Ga3Co (space group P4_2/mnm, tetragonal); r2SCAN; thermal expansion coefficient along the a axis at 300 K: 10.8 ×10⁻⁶ K⁻¹; b-axis CTE at 300 K: 10.8 ×10⁻⁶ K⁻¹; axial thermal expansivity α_c at 300 K: 7.6 ×10⁻⁶ K⁻¹
Al5Ni2Zr (space group I4/mmm, tetragonal); r2SCAN; thermal expansion coefficient along the a axis at 300 K: 11.4 ×10⁻⁶ K⁻¹; b-axis CTE at 300 K: 11.4 ×10⁻⁶ K⁻¹; axial thermal expansivity α_c at 300 K: 9.0 ×10⁻⁶ K⁻¹
Co3Fe3Si2 (space group R3m, rhombohedral); r2SCAN; thermal expansion coefficient along the a axis at 300 K: 8.5 ×10⁻⁶ K⁻¹; b-axis CTE at 300 K: 8.5 ×10⁻⁶ K⁻¹; axial thermal expansivity α_c at 300 K: 8.3 ×10⁻⁶ K⁻¹
ilmenite-type MnNiO3; r2SCAN+U; thermal expansion coefficient along the a axis at 300 K: 6.1 ×10⁻⁶ K⁻¹; b-axis CTE at 300 K: 6.1 ×10⁻⁶ K⁻¹; axial thermal expansivity α_c at 300 K: 8.9 ×10⁻⁶ K⁻¹